[HISS] NiZn2Al6 (space group P-62m): theoretical energy band gap = 0.00 eV
[DFT-r2SCAN] rhombohedral OsRaF6 (space group #166), 189Os Mössbauer effect: Os IS (vs. 189Ir source) = 1.49 mm/s
[DFT-HSE06] ZrSiO4 (space group I41/amd), vacancy of O next to interstitial H (remark: the atom fills the vacancy): binding energy for E_F = E_v + E_g/2 (positive = bound) = 1.72 eV
[DFT-r2SCAN] tetragonal Ti2Pb3O7 (space group #139): heat of formation = -2.26 eV atom⁻¹
[r2SCAN+rVV10] tetragonal MnSr4As4 (space group #137): shear modulus G = 24.5 GPa, elastic modulus (E) = 62.4 GPa, Poisson coefficient = 0.28, ρ = 4.50 g cm⁻³, modulus of hydrostatic compression = 46.3 GPa, universal anisotropy index (5G_V/G_R + K_V/K_R − 6) = 0.37
[DFT (LDA)] trigonal Mo2HfSi3C6 (space group #156) (remark: doubtful: the average over energy may be far from the value at the Fermi level itself, and can even change the other way): density of states within about 0.4 eV of the Fermi energy = 0.413 states/eV per atom
[DFT-r2SCAN] TaCr3Ga2C2 (space group P3m1): real part of the dielectric constant at a wavelength of 633 nm = 10, imaginary part of the dielectric function at 633 nm = 22
[PET-OMat-S (machine-learned potential)] monoclinic Al2Cs2P2S (space group #12), +1% equibiaxial strain in (001): lowest optical-branch frequency at the BZ center (negative for an imaginary mode) = 45.66 cm⁻¹
[PBEsol+DMFT] Mo3S2Se4 (space group P3m1): largest screened d-shell local moment in the paramagnetic phase = 0.034 μ_B, maximum equal-time d-shell moment = 1.751 μ_B
[DFT-r2SCAN] triclinic NaAsP2S6 (space group #1): ε_∞ (r2SCAN) = 5.56
[DFT-r2SCAN] cubic InAuCuZr (space group #216): bare conduction-electron plasma energy E_p = 5.07 eV, lowest plasmon frequency = 13.02 eV, threshold photon energy ħω_ib for interband absorption = 0.48 eV, solar absorptance of an opaque sample = 48 %, visible transmittance T_vis at a film thickness of 10 nm = 26 %, average interband contribution to Im(ε) in the 800–2500 nm range = 14
[r2SCAN+U] trigonal UGaTlCl6 (space group #163): U local moment = 1.89 μ_B